Computed values

r2SCAN+rVV10 with HSE06 band edges predicts that interstitial H in Sr3GeO [Pnma] (in the growth that favours it most) has an E_form (E_F at midgap) of 1.00 eV. r2SCAN with HSE06 band edges gives S on Zn's site in Y2ZnS4 [Pnma] (in the growth that favours it most) an E_form (E_F at midgap) of 1.12 eV. r2SCAN with HSE06 band edges predicts that a substitutional La impurity at the Sr site (La_Sr) in SrGeTeO6 [P312] (growth conditions most conducive to defect formation) (remark: further charges may be stable) has an E_form (E_F at midgap) of -0.74 eV. r2SCAN with HSE06 band edges predicts that interstitial O in Mg3ZnO4 [Pmmm] (in the growth that favours it most) has an E_form (E_F at midgap) of 3.57 eV. r2SCAN with HSE06 band edges predicts that a substitutional Li impurity at the Mg site (Li_Mg) in magnesium orthotellurate (Mg3TeO6) [R-3] (growth conditions most conducive to defect formation) has an E_form (E_F at midgap) of 0.74 eV. r2SCAN with HSE06 band edges predicts that F on O's site in Ag2PO3F [C2/c] (site 8f at 0.15 0.15 0.11, in the growth that favours it most) (remark: further charges may be stable) has an E_form (E_F at midgap) of 0.89 eV. r2SCAN+rVV10 with HSE06 band edges gives a S vacancy (V_S) in Rb6InP3S14 [C2/c] (Wyckoff position 8f (0.04, 0.48, 0.13), at the chemical potential limit most favorable to the defect) (remark: From another starting structure this defect rearranged the whole cell, so a lower form exists, its energies are upper limits, and its levels may be wrong) an E_form (E_F at midgap) of 0.10 eV. r2SCAN with HSE06 band edges gives P vacancy in CuPt-ordered Ga2AsP [R3m] (in the growth that favours it most) (remark: further charges may be stable) an E_form (E_F at midgap) of 2.34 eV. r2SCAN with HSE06 band edges gives a substitutional Hf impurity at the La site (Hf_La) in bixbyite lanthanum sesquioxide (8a site, fractional coordinates 0, 0, 0, growth limit where the defect forms most readily) (remark: further charges may be stable) an E_form (E_F at midgap) of -1.06 eV. r2SCAN with HSE06 band edges predicts that a Sr vacancy (V_Sr) in SrZr(PO4)2 [P-1] (growth conditions most conducive to defect formation) has an E_form (E_F at midgap) of 1.68 eV. r2SCAN with HSE06 band edges predicts that a substitutional N impurity at the O site (N_O) in tetragonal barium tungsten oxide (growth conditions most conducive to defect formation) has an E_form (E_F at midgap) of 2.14 eV. r2SCAN with HSE06 band edges predicts that a substitutional F impurity at the O site (F_O) in K2Cd(SeO3)2 [R-3m] (growth conditions most conducive to defect formation) has an E_form (E_F at midgap) of 1.35 eV. r2SCAN with HSE06 band edges predicts that a Na vacancy (V_Na) in NaCa2Si3O8(OH) [P-1] (growth conditions most conducive to defect formation) (remark: further charges may be stable) has an E_form (E_F at midgap) of -0.07 eV. r2SCAN with HSE06 band edges predicts that a Cd vacancy (V_Cd) in Cu2CdGeSe2S2 [C2] (growth conditions most conducive to defect formation) has an E_form (E_F at midgap) of 1.12 eV. r2SCAN+rVV10 with HSE06 band edges gives P vacancy in AgIn2PSe2 [I-4m2] (in the growth that favours it most) (remark: further charges may be stable) an E_form (E_F at midgap) of 2.23 eV. r2SCAN with HSE06 band edges gives N on O's site in Y3AlO6 [Cmc21] (site 4a at 0 0.45 0.71, in the growth that favours it most) an E_form (E_F at midgap) of 1.28 eV. r2SCAN with HSE06 band edges gives antisite Ga on the La sublattice (Ga_La) in La2GaN3 [C2/c] (8f (0.24, 0.21, 0.85), at equilibrium with the competing phases the host would decompose into) an E_form (E_F at midgap) of 2.23 eV. r2SCAN+rVV10 with HSE06 band edges gives a Se vacancy (V_Se) in Cu3Ga3Te4Se2 [C2] (2a site, fractional coordinates 0, 0.25, 0, growth limit where the defect forms most readily) (remark: further charges may be stable) an E_form (E_F at midgap) of 1.89 eV. r2SCAN with HSE06 band edges gives a H interstitial defect (H_i) in CsSm(CO3)2 [C2/c] (growth conditions most conducive to defect formation) an E_form (E_F at midgap) of 1.28 eV. r2SCAN+rVV10 with HSE06 band edges predicts that a substitutional I impurity at the Se site (I_Se) in CsTeSe3 [P21/c] (4e site at (0.35, 0.01, 0.71), most favorable growth conditions for the defect) has an E_form (E_F at midgap) of 1.06 eV. r2SCAN+rVV10 with HSE06 band edges gives a substitutional Sb impurity at the Se site (Sb_Se) in 3R-gallium monoselenide (3a site, fractional coordinates 0, 0, 0.29, growth limit where the defect forms most readily) an E_form (E_F at midgap) of 0.67 eV. r2SCAN+rVV10 with HSE06 band edges predicts that a substitutional Cr impurity at the Pt site (Cr_Pt) in platinum disulphide (PtS2) [R-3m] (growth conditions most conducive to defect formation) (remark: further charges may be stable) has an E_form (E_F at midgap) of 0.42 eV. r2SCAN with HSE06 band edges predicts that a Zn vacancy (V_Zn) in ZnAlPSe [R3m] (growth conditions most conducive to defect formation) (remark: further charges may be stable) has an E_form (E_F at midgap) of 1.40 eV. r2SCAN+rVV10 with HSE06 band edges predicts that a substitutional La impurity at the Ca site (La_Ca) in CaAcAgTe3 [P21/m] (growth conditions most conducive to defect formation) has an E_form (E_F at midgap) of 0.04 eV.